Computed values

We ran r2SCAN0 on monoclinic WO2 (remark: in its own antiferromagnetic order) and found that its magnetization M is 0.00 Bohr magnetons per atom.
When a (101)-oriented film of PtTe (≈14 Å thick, Te → Se substitution at the outermost Te sites) is calculated with HISS, the theoretical smallest valence-to-conduction band gap at the same k-point is 1.592 eV.
We ran r2SCAN+rVV10 on C8H12Cl4FeN6 (P-1) and found that its theoretical minimum vertical gap between the valence and conduction bands is 0.76 eV.
When C12H4F6 (C2/c) is calculated with r2SCAN+rVV10, the average electron effective mass is 11.00 m_e.
When Co3Ni3GeSi5 (Pmm2) (-1.5% biaxial strain in the (001) plane) is calculated with TASK, the density of states within about 0.4 eV of the Fermi energy is 0.290 states/eV per atom, the spin polarization ratio near the Fermi energy is -24.04 % and the largest atomic spin magnetic moment is 0.605 μB.
We ran DFT-r2SCAN on ZnAu2O4 (I41/amd) (at 300 K) and found that its percentage ratio of third-order to harmonic forces under classical thermal sampling is 15, its Γ_4ph as a percentage of Γ_total for heat-carrying phonons is 13 and its percent of lattice heat conduction due to interband phonon tunneling is 5.
When CaMg2Cu2Ge2 (R-3m) is calculated with DFT-r2SCAN (remark: metallic, and in good metals electrons carry most of the heat), the B/G is 1.39, the longitudinal speed of sound is 5.27 km s⁻¹, the shear-wave speed cs is 3.19 km s⁻¹, the average elastic wave velocity vm is 3.53 km s⁻¹, the Debye temperature is 397 K and the lower limit of lattice thermal conductivity is 0.93 W/m·K.
We ran DFT-r2SCAN on SrPtAuAl5 (Imm2) and found that its elastic stiffness constant C44 is 50.0 GPa, its elastic stiffness constant C55 is 54.2 GPa and its elastic stiffness constant C66 is 63.1 GPa.
We ran r2SCAN+rVV10 and r2SCAN on HfTe5 (Cm) and found that its elastic stiffness constant C44 is 11.6 GPa, its elastic stiffness constant C55 is 4.6 GPa, its elastic stiffness constant C66 is 28.2 GPa, its elastic stiffness constant C15 is 1.4 GPa, its elastic stiffness constant C25 is 0.1 GPa and its elastic stiffness constant C35 is 1.0 GPa.
When HfRuIr2 (P4/mmm) is calculated with DFT-r2SCAN, the worst-axis ρ0λ is 6.41 ×10⁻¹⁶ Ω m².
We ran DFT-r2SCAN on La3PdPt2 (R-3c) and found that its per-atom electron population of the occupied Pt(5d) states is 8.9 and its centroid of the occupied Pt 5d PDOS (EF = 0) is -3.75 eV.
When IrCoAl2 (Fm-3m) is calculated with DFT-r2SCAN, the density of states within about 0.2 eV of the Fermi energy is 0.408 states/eV per atom, the ⟨vF⟩ is 3.362 10⁵ m/s, the unscreened plasma energy averaged over polarisation directions is 4.126 eV and the (ρλ)_avg over directions is 19.14 10⁻¹⁶ Ω m².